Q: What does r2SCAN+rVV10 give for Pd5IrSe12 in C2/m?
A: The average Bader charge of Pd is 0.29 e, the average Bader charge of Ir is 0.26 e and the average Bader charge of Se is -0.14 e.

Q: What does hybrid DFT (HSE06) give for PbEr2S4 in Pnma (remark: 4f levels left out)?
A: The computed band gap is 3.12 eV.

Task: estimate the DFT (r2SCAN) result for Li3Ho3ZrS8 in R-3m.
Answer: V/N 21.1 A^3/atom

Q: What does DFT (r2SCAN) give for Sr2YCu2NbO8 in P4/mmm?
A: The bulk modulus K is 150 GPa.

Task: estimate the r2SCAN+rVV10 with HSE06 band edges result for a F dopant on a Se site in 2H-MoSe2 (in the growth that favours it most) (remark: The perfect crystal gains by a distortion that a defect or a carrier set off in another calculation, so it is probably unstable at 0 K, and these numbers are for the undistorted form).
Answer: formation energy (EF = Eg/2) 1.49 eV

Task: estimate the r2SCAN+rVV10 result for SmBiMoO5 in P-1 (remark: 4f moments left out).
Answer: site magnetic moment (max.) 0.10 μ_B, saturation magnetisation μ_0M_s 0.01 T, absolute value of the spin polarization at EF 47 % and energy of the lowest non-ferromagnetic order relative to the ferromagnetic state 10 meV per magnetic atom

Task: estimate the DFT (r2SCAN) result for Ca4GaSnN2 in Amm2.
Answer: reflectance at 450 nm 38 %, reflectance at 550 nm 47 %, reflectance at 633 nm 48 % and reflectance at 650 nm 49 %

Task: estimate the r2SCAN+rVV10 result for W2MoSe2S4 in P-6m2 (remark: without LO-TO splitting).
Answer: highest-frequency Γ mode without LO–TO splitting 434 cm-1